First-principles data

formula & space group & case & theory & remark & result \\
\hline
cubic ordered Cd0.25Zn0.75Se & P-43m, cubic & Li_Cd, growth conditions giving the lowest defect formation energy & r2SCAN with HSE06 band edges & further charges may be stable & E_form at the VBM (q = +1) 1.05 eV; E_form at the VBM (q = 0) 0.94 eV; E_form at the VBM (q = -1) 1.10 eV \\
zinc-blende InAs & F-43m & interstitial Fe, in the growth that favours it most & r2SCAN+rVV10 with HSE06 band edges & further charges may be stable & midgap formation energy 1.55 eV \\